| formula | symmetry | functional | elastic constant C44 [GPa] | νH | polycrystalline longitudinal sound velocity [km/s] | polycrystalline transverse sound velocity [km/s] | θD from the mean sound velocity [K] |
|---|---|---|---|---|---|---|---|
| ordered Cd0.8Mg0.2Te | I-4m2, no. 119 | PET-OMAD-S (machine-learned potential) | 17.42 | 0.357 | 3.203 | 1.511 | 156.2 |
| In3AgAs2S2 | P-4m2, no. 115 | DFT-PBEsol | 25.14 | 0.349 | 4.024 | 1.937 | 219.1 |